DFT results

Within GGA-PBEsol, Pb8Mg2TeS5Se4 in Amm2 is found to have a conventional cell volume (40 atoms) of 1053 Å³.
Ga2AlB2P5 in Cm was studied in GGA-PBEsol, where its conventional cell volume (Z = 2) equals 326.1 Å³.
Ta₂MnFeRu₄ in I4/mmm was studied in HSE12s, where its conventional cell volume equals 234.5 Å³ and its number of atoms in the cell equals 16.
Within r2SCAN+U, Ga₂CrSbO₈ in Cmmm is found to have a conventional cell volume (24 atoms) of 244.1 Å³.
Mo₄SSe₇ in P3m1 was studied in PBE+D3(BJ), where its conventional cell volume equals 232.9 Å³ and its number of formula units Z equals 1.
CaLa₂VO₆ in R3̄ was studied in LC-ωPBE, where its conventional cell volume (hexagonal axes) equals 395.1 Å³ and its number of formula units Z equals 3.
Within PET-OMat-S (machine-learned potential), La₂CoCuO₆ in R3̄ is found to have a conventional cell volume (hexagonal axes) of 351.7 Å³ and a number of atoms in the cell of 30.
Within r²SCAN, FeCo₁₀B₃ in Fm3̄m is found to have a conventional cell volume (Z = 8) of 1107 Å³.
Within r²SCAN, Si₁₃As₉ in P2/m is found to have a conventional cell volume of 1144 Å³, a number of atoms in the cell of 44 and a volume per atom of 26.00 Å³.
Within r²SCAN, NaSnF2Br in P21/m is found to have a conventional cell volume (Z = 2) of 205.5 Å³.
Within r²SCAN, Sr₆Ga₅ in Immm is found to have a conventional cell volume (Z = 2) of 704.9 Å³.
Within r²SCAN, tetragonal tungsten bronze Ba₃Ta₅O₁₅ is found to have a conventional cell volume of 635.7 Å³ and a number of atoms in the cell of 46.
Within r²SCAN, CaB₂H₈ in Pmna is found to have a conventional cell volume (Z = 2) of 176.0 Å³.
TaIrBe in P6̄2m was studied in r²SCAN, where its conventional cell volume equals 118.7 Å³, its number of formula units Z equals 3 and its volume per atom equals 13.19 Å³.
Within MS-PBEl, cubic BaZrO3 in Pm-3m is found to have a conventional cell volume of 75.47 Å³ and a number of formula units Z of 1.
Within r²SCAN, Co₅Pd₂Ni₅ in C2/m is found to have a conventional cell volume of 274.7 Å³ and a number of formula units Z of 2.